compound; space group; system; method; remark; result; measured
KOsOBr₄; C2/m; -; r2SCAN+rVV10; -; elastic constant (C46) -3.4 GPa; -
C₁₀H₁₆Br₆In₂P₂; Pm; -; r2SCAN+rVV10; -; "electrons per atom (filled shells, In 5s) 0.9; band centre from the valence band top (filled shells, In 5s) -5.44 eV; electrons per atom (filled shells, In 5p) 1.5; electrons per atom (filled shells, C 2p) 3.3; electrons per atom (filled shells, P 3p) 2.9; electrons per atom (filled shells, H 1s) 0.6"; -
orthorhombic lanthanum ultraphosphate; -; -; DFT (r2SCAN); -; "energy above hull 0.0 meV/atom; cohesive energy 5.58 eV/atom; density 3.21 g/cm³"; -
TaNbW2; Fm-3m; -; DFT (r2SCAN); -; resistivity at 300 K 6.3 μΩ cm; -
CaAl2O4; P21/m; Ag substituting for Ca, 1 in 4; EV93; -; "net spin moment of the cell 0.999 μB; largest spin moment on one atom 0.399 μB"; -
Fm-3m VN(100) on P4/nmm NdOBr(001); -; -; r2SCAN+rVV10; this method failed a lab check: work of separation; work of separation 0.41 J/m²; -
AgCdInPo₃; Cm; -; r2SCAN+rVV10; -; formation energy -0.18 eV per atom; -
ScZr₂Co₂; P4/mbm; -; DFT (r2SCAN); -; "interband ε2 (0.5 eV) 70; interband ε2 (0.75 eV) 48; interband ε2 (1 eV) 38; interband ε2 (1.25 eV) 40; interband ε2 (1.5 eV) 35; interband ε2 (2 eV) 22"; -
Cu2Au2Si; Fmm2; -; DFT (r2SCAN); -; "field gradient Vzz (Cu) -1.05 ×10²¹ V/m²; quadrupole coupling size (Cu) 5.57 MHz; highest NQR line (Cu) 2.79 MHz; field gradient Vzz (Si) -2.77 ×10²¹ V/m²"; -
BaB₂Se₆; Cmce; antimony-on-selenium substitution, Wyckoff position 16g (0.21, 0.19, 0.59); r2SCAN with HSE06 band edges; -; "zero phonon line (electron capture at charge 0) 1.40 eV; relaxation energy (electron capture at charge 0) 0.50 eV; mean phonon energy (electron capture at charge 0) 24 meV; lower bound on the Huang Rhys factor (electron capture at charge 0) 20.6; classical barrier to nonradiative capture (electron capture at charge 0) 0.41 eV; emission peak if radiative (electron capture at charge 0) 0.90 eV"; -
Pd₃Te₂; R32; -; DFT (r2SCAN); -; mean interband ε2 from 800 to 2500 nm 37; -
K5AgO2Se; P4/mmm; -2% uniaxial strain along [001]; PET-OMat-S+D3(BJ) (machine-learned potential); -; volume 27.9 Å³ per atom; -
LaAuO; R-3m; -; DFT (r2SCAN); -; "elastic constant (C11) 130 GPa; elastic constant (C12) 71.6 GPa; elastic constant (C13) 69.8 GPa; elastic constant (C33) 99.6 GPa; elastic constant (C44) 49.8 GPa; elastic constant (C14) 14.4 GPa"; -
beta-zirconium monosilicide; Cmcm; -; HSE06 with spin–orbit coupling; -; "undoped Seebeck coefficient (a, 300 K) -6 μV/K; undoped Seebeck coefficient (a, 600 K) -13 μV/K; undoped Seebeck coefficient (a, 900 K) -21 μV/K; undoped Seebeck coefficient (b, 300 K) -17 μV/K; undoped Seebeck coefficient (b, 600 K) -32 μV/K; undoped Seebeck coefficient (b, 900 K) -45 μV/K"; -
amorphous SiTiO4 on GaN; -; -; r2SCAN with hybrid band edges; "a learned potential made the glass; this method failed a lab check: barrier for electrons"; electron barrier 1.576 eV; -
Na₅YW₄O₁₆; I4₁/a; -; DFT (r2SCAN); -; cohesive energy with spin-orbit coupling 5.80 eV/atom; -
MgZn₂S₂Te; Imm2; -2.4% strain along the [100] axis, no transverse cell relaxation; DD-r2SCANH; -; calculated smallest direct gap 2.647 eV; -
silicon sesquitelluride; P3̄1m; at a temperature of 600 K; r2SCAN+rVV10; -; "lattice thermal conductivity (a) 2.3 W/(m K); lattice thermal conductivity (b) 2.3 W/(m K); lattice thermal conductivity (c) 0.53 W/(m K)"; -
Tb₂Ir₃Ge₅; Ibam; -; DFT (r2SCAN); -; resistivity times mean free path along worst axis 34.4 ×10⁻¹⁶ Ω m²; -
V8Cr4CoNi3; Cmmm; -; DFT (r2SCAN); -; "largest atomic moment 2.27 μB; magnetisation 0.00 T; size of the spin polarisation at Fermi level 0.00 %; lead of parallel spins over the best other order -233 meV per magnetic atom"; -
Bi₂Mg₄O₉; P3̄c1; tin-on-bismuth substitution; r2SCAN with HSE06 band edges; further charges may be stable; "unpaired electrons (charge 0) 1; unpaired electrons (charge -1) 0.00"; -
RbKZn₂Sb₂; P3̄m1; -; PET-OMat-S (machine-learned potential); -; "lowest optical phonon at the zone centre (negative if imaginary) 34.44 cm⁻¹; mean lattice thermal conductivity at 300 K 1.797 W/(m K); lattice thermal conductivity across the c axis at 300 K 2.413 W/(m K); lattice thermal conductivity along the c axis at 300 K 0.566 W/(m K); mean lattice thermal conductivity at 300 K with a single isotope of each element 1.825 W/(m K)"; -
Rb₂SrI₂Cl₂; I4/mmm; -; r2SCAN+rVV10; -; formation energy -2.19 eV per atom; -
VS; Cmcm; -; hybrid DFT (HSE06); -; calculated least direct gap 2.76 eV; -
Y₅LuN₆; C2/m; -; DFT (r2SCAN); -; hole mass (harmonic mean over directions) 0.380 m_e; -
beryllium diphosphide; P2₁/c; (010)-plane biaxial strain: -0.5%; hybrid DFT (HSE06); -; volume 15.9 Å³ per atom; -
CaMnTeSO₈; P3m1; -; DFT-PBEsol; -; largest spin moment on one atom 4.373 μB; -
Ba3SrPd; Pm-3m; -; DFT (r2SCAN); -; "colour CIELAB (L*) 79; colour CIELAB (a*) 6; colour CIELAB (b*) 24; colour CIELAB (C*) 24"; -
UGeSe; I4/mmm; +0.5% uniaxial strain along [001]; HISS; -; largest spin moment on one atom 2.313 μB; unstrained UGeSe (UGeTe type, I4/mmm): ordered moment = 0.3 μB (for U)
MgZr₃Zn₄; I4/mmm; -; DFT (r2SCAN); -; "elastic constant (C11) 179 GPa; elastic constant (C12) 35.8 GPa; elastic constant (C13) 87.9 GPa; elastic constant (C33) 126 GPa; elastic constant (C44) 78.1 GPa; elastic constant (C66) 29.8 GPa"; -
LaMgPt2Ga; I-4m2; -; DFT (r2SCAN); -; "interband ε2 (0.5 eV) 99; interband ε2 (0.75 eV) 66; interband ε2 (1 eV) 39; interband ε2 (1.25 eV) 26; interband ε2 (1.5 eV) 13; interband ε2 (2 eV) 10"; -
Hf₂Zr₃NbN₆; C2/m; -; DFT (r2SCAN); -; states at the Fermi level 0.31 per eV per atom; -